Calculated properties

r2SCAN with spin-orbit coupling in second variation predicts that FeBrF2 (P4/nmm, No. 129) has a μ_orb of the most magnetic atom (r2SCAN) of 0.047 μB.
r2SCAN with spin-orbit coupling in second variation gives elpasolite FeNaK2F6 a μ_orb of the most magnetic atom (r2SCAN) of 0.008 μB.